First-principles data

When rhombohedral ordered ZnSe<sub>0.5</sub>Te<sub>0.5</sub> (R3m, rhombohedral) is calculated with r²SCAN, the unit cell volume (hexagonal axes, 12 atoms) is 307.3 Å³.

When Ni3Be8B (R3m) is calculated with r²SCAN, the unit cell volume (hexagonal axes, Z = 3) is 284.0 Å³.

When UFe4Al (F-43m) is calculated with rMS-RPBEl (remark: doubtful), the unit cell volume is 327.1 Å³ and the number of formula units Z is 4.

When (S3Br3)(AsF6) (P1) is calculated with r²SCAN+D4, the unit cell volume (Z = 1) is 270.3 Å³.

When MnSi2B2O8 (Pnma) is calculated with r²SCAN+U, the unit cell volume is 521.0 Å³ and the number of atoms in the cell is 52.

When GaV2O4 (C2/c) is calculated with r²SCAN+U, the unit cell volume (Z = 8) is 594.2 Å³.

We ran DFT-LDA on B2 ZrPd (Pm-3m) and found that its unit cell volume (2 atoms) is 35.28 Å³ and its volume per atom is 17.64 Å³.

We ran r²SCAN on rhombohedral ScB<sub>2</sub>C (R-3m, rhombohedral) and found that its unit cell volume (hexagonal axes) is 358.2 Å³ and its number of formula units Z is 9.

When VIr3 (Pm-3m) is calculated with TM, the unit cell volume is 54.95 Å³ and the number of formula units Z is 1.

When trigonal In<sub>6</sub>P<sub>3</sub>AsSb<sub>2</sub> (P3m1, trigonal) is calculated with r²SCAN, the unit cell volume is 350.7 Å³ and the number of atoms in the cell is 12.

When monoclinic Pb<sub>12</sub>S<sub>10</sub>TeSe (C2/m, monoclinic) is calculated with PET-OMAD-S (machine-learned potential), the unit cell volume is 1276 Å³, the number of atoms in the cell is 48 and the volume per atom is 26.58 Å³.

When rhombohedral NaGd<sub>3</sub>As<sub>2</sub>S<sub>2</sub> (R-3m, rhombohedral) is calculated with r²SCAN+rVV10, the unit cell volume (hexagonal axes) is 586.1 Å³, the number of formula units Z is 3 and the volume per atom is 24.42 Å³.

We ran HSE12s on trigonal Nb<sub>3</sub>MoAl<sub>2</sub>C<sub>2</sub> (P3m1, trigonal) and found that its unit cell volume (Z = 1) is 111.9 Å³.

We ran HSEsol on monoclinic GaSI<sub>7</sub> (Pc, monoclinic) and found that its unit cell volume (18 atoms) is 767.2 Å³.

We ran HSE on cubic ZrB<sub>12</sub> (Fm-3m, cubic) and found that its unit cell volume is 400.4 Å³ and its number of atoms in the cell is 52.

When L12 TbTl<sub>3</sub> is calculated with r²SCAN (remark: not the ground state), the unit cell volume (Z = 1) is 106.4 Å³ and the volume per atom is 26.60 Å³.